Computed values

Calculations on a-Si<sub>24.8</sub>Al<sub>15.8</sub>O<sub>31.5</sub>N<sub>27.9</sub> with r2SCAN (remark: a learned potential made the glass) yield an ε(0) of 7.784.
Calculations on amorphous Ge45Ti40Si15 oxide with r2SCAN (remark: a learned potential made the glass) yield an ε(0) of 9.799.